Within r2SCAN+rVV10, SnCr4Te8 (R-3m) is found to have a centre of gravity of the occupied Te 5s states with respect to the Fermi energy of -10.98 eV, a Te 5p orbital occupancy per atom of 4.4 and a centre of gravity of the occupied Te 5p states with respect to the Fermi energy of -2.50 eV.